optB88-vdW gives antifluorite Mg2Sn (Fm-3m) (+3% biaxial strain in the (001) plane) a minimum optical phonon frequency ω_min at the Γ point (imaginary modes negative) of 180.7 cm⁻¹.
DFT (PBEsol) predicts that VWC2 (P-4m2) has a minimum optical phonon frequency ω_min at the Γ point (imaginary modes negative) of 127.6 cm⁻¹.
r2SCAN meta-GGA gives hcp Ag (P63/mmc) (-0.5% biaxial strain in the (0001) plane) a minimum optical phonon frequency ω_min at the Γ point (imaginary modes negative) of 66.96 cm⁻¹.
DFT (PBE) predicts that InLa3Si (Pm-3m) has a minimum optical phonon frequency ω_min at the Γ point (imaginary modes negative) of 14.66 cm⁻¹.
r2SCAN meta-GGA predicts that beta-elemental tin (I41/amd) (+4.5% (001) biaxial strain) has a minimum optical phonon frequency ω_min at the Γ point (imaginary modes negative) of 37.33 cm⁻¹.
PET-OMat-S (machine-learned potential) predicts that RhRu3 (P-6m2) has a minimum optical phonon frequency ω_min at the Γ point (imaginary modes negative) of 121.9 cm⁻¹.
DFT (PBEsol) gives PtPd3Te4 (P-3m1) a minimum optical phonon frequency ω_min at the Γ point (imaginary modes negative) of 42.76 cm⁻¹.
PET-MAD-S 1.6 (machine-learned potential) predicts that WSnO5 (Pc) has a minimum optical phonon frequency ω_min at the Γ point (imaginary modes negative) of 26.41 cm⁻¹.